First-principles data

| Compound | Symmetry | Functional | Shear elastic modulus [GPa] | Modulus of elasticity in tension [GPa] |
|---|---|---|---|---|
| triclinic Mg11V6O26 | #2 | r²SCAN+U | 50 | 127 |